Task: estimate the r2SCAN+U result for Rb2PuCl6 (space group Cmc21).
Answer: closest Pu–Cl contact distance 2.60 Å and closest Rb–Cl contact distance 3.53 Å

Q: What does DFT (r2SCAN) give for YBi7Ti6O24 (space group P1)?
A: The K/G is 1.61, the longitudinal wave velocity is 4.63 km/s, the S-wave velocity VS is 2.70 km/s, the Debye sound velocity vD is 3.00 km/s, the Debye temperature is 381 K and the glass limit of κ_lat is 1.0 W/m-K.

Task: estimate the r2SCAN+SOC result for mobile electrons in Mg3Nb2O8 (space group C2/m, monoclinic).
Answer: 600 K Seebeck coefficient when doped to 1e+18 carriers per cubic centimeter -805 μV/K, 600 K Seebeck coefficient when doped to 1e+19 carriers per cubic centimeter -607 μV/K, 600 K Seebeck coefficient when doped to 1e+20 carriers per cubic centimeter -409 μV/K and 600 K Seebeck coefficient when doped to 1e+21 carriers per cubic centimeter -218 μV/K

Q: What does DFT (r2SCAN) give for SrAg (space group Cmcm, orthorhombic)?
A: The density of states at the Fermi energy is 0.61 per eV per atom.